Formula & Space group & Method & Unit cell volume (30 atoms) [Å³] & Volume per atom [Å³] \\
\hline
Pb3ZrTi2O9 & Cm & PBEsol & 393.6 & 13.12 \\